Computed values

Task: estimate the r2SCAN meta-GGA result for Zr4GaAsN2 (P-6m2).
Answer: unscreened free-carrier plasma energy ħω_p 3.18 eV, smallest principal Drude plasma energy ħω_p 2.42 eV, position of the lowest plasmon resonance 15.84 eV, solar-weighted absorptance of an optically thick sample 44 %, light transmittance τv of a 10 nm layer 22 % and spectral extent of optical hyperbolicity 0.00 eV

Q: What does r2SCAN meta-GGA give for Rh3IrSn4 (Pm)?
A: The unscreened free-carrier plasma energy ħω_p is 5.38 eV, the smallest principal Drude plasma energy ħω_p is 3.39 eV, the position of the lowest plasmon resonance is 15.64 eV, the LSPR quality factor −ε′/ε″ (λ = 633 nm) is 0.18, the solar-weighted absorptance of an optically thick sample is 43 % and the light transmittance τv of a 10 nm layer is 30 %.

Q: What does r2SCAN meta-GGA give for Hf2PtCu3 (P4mm)?
A: The unscreened free-carrier plasma energy ħω_p is 3.50 eV, the smallest principal Drude plasma energy ħω_p is 2.10 eV, the position of the lowest plasmon resonance is 12.47 eV, the solar-weighted absorptance of an optically thick sample is 51 %, the light transmittance τv of a 10 nm layer is 25 % and the spectral extent of optical hyperbolicity is 0.00 eV.

Task: estimate the r2SCAN+rVV10 result for NiAsTe4 (P2/m).
Answer: unscreened free-carrier plasma energy ħω_p 3.32 eV, smallest principal Drude plasma energy ħω_p 3.19 eV, position of the lowest plasmon resonance 17.99 eV, solar-weighted absorptance of an optically thick sample 42 %, light transmittance τv of a 10 nm layer 21 % and spectral extent of optical hyperbolicity 0.00 eV

Q: What does r2SCAN meta-GGA give for Ca3Ir4Ga7 (C2/m)?
A: The unscreened free-carrier plasma energy ħω_p is 3.85 eV, the smallest principal Drude plasma energy ħω_p is 2.84 eV, the position of the lowest plasmon resonance is 14.36 eV, the LSPR quality factor −ε′/ε″ (λ = 633 nm) is 0.40, the solar-weighted absorptance of an optically thick sample is 38 % and the light transmittance τv of a 10 nm layer is 26 %.

Task: estimate the r2SCAN+rVV10 result for Ba4Pt2Bi5 (P2/m).
Answer: unscreened free-carrier plasma energy ħω_p 2.70 eV, smallest principal Drude plasma energy ħω_p 2.02 eV, position of the lowest plasmon resonance 10.29 eV, solar-weighted absorptance of an optically thick sample 52 %, light transmittance τv of a 10 nm layer 38 % and spectral extent of optical hyperbolicity 0.00 eV

Q: What does r2SCAN+rVV10 give for ZnInSb2 (I-42d)?
A: The unscreened free-carrier plasma energy ħω_p is 4.35 eV, the position of the lowest plasmon resonance is 13.44 eV, the solar-weighted absorptance of an optically thick sample is 57 %, the light transmittance τv of a 10 nm layer is 62 %, the spectral extent of optical hyperbolicity is 0.00 eV and the avg. Im ε_inter for λ from 800 to 2500 nm is 7.2.

Task: estimate the r2SCAN meta-GGA result for SrAg3Au (I4mm).
Answer: unscreened free-carrier plasma energy ħω_p 5.25 eV, smallest principal Drude plasma energy ħω_p 4.87 eV, position of the lowest plasmon resonance 7.58 eV, LSPR quality factor −ε′/ε″ (λ = 633 nm) 0.57, solar-weighted absorptance of an optically thick sample 30 % and light transmittance τv of a 10 nm layer 39 %

Task: estimate the r2SCAN meta-GGA result for NbNiP2 (Pnma).
Answer: unscreened free-carrier plasma energy ħω_p 2.78 eV, smallest principal Drude plasma energy ħω_p 2.45 eV, position of the lowest plasmon resonance 21.80 eV, solar-weighted absorptance of an optically thick sample 47 %, light transmittance τv of a 10 nm layer 25 % and spectral extent of optical hyperbolicity 0.00 eV

Q: What does r2SCAN meta-GGA give for Ca2RhIr3Ge4 (P-4m2)?
A: The unscreened free-carrier plasma energy ħω_p is 3.93 eV, the smallest principal Drude plasma energy ħω_p is 2.09 eV, the position of the lowest plasmon resonance is 18.44 eV, the LSPR quality factor −ε′/ε″ (λ = 633 nm) is 0.46, the solar-weighted absorptance of an optically thick sample is 39 % and the light transmittance τv of a 10 nm layer is 31 %.

Task: estimate the r2SCAN meta-GGA result for Sc2NbRu3 (Cmmm).
Answer: unscreened free-carrier plasma energy ħω_p 5.25 eV, smallest principal Drude plasma energy ħω_p 4.69 eV, position of the lowest plasmon resonance 11.51 eV, solar-weighted absorptance of an optically thick sample 44 %, light transmittance τv of a 10 nm layer 17 % and spectral extent of optical hyperbolicity 0.00 eV

Q: What does r2SCAN meta-GGA give for Sc3Rh2PtGa3 (P-62m)?
A: The unscreened free-carrier plasma energy ħω_p is 3.67 eV, the smallest principal Drude plasma energy ħω_p is 3.14 eV, the position of the lowest plasmon resonance is 12.34 eV, the solar-weighted absorptance of an optically thick sample is 41 %, the light transmittance τv of a 10 nm layer is 25 % and the spectral extent of optical hyperbolicity is 0.00 eV.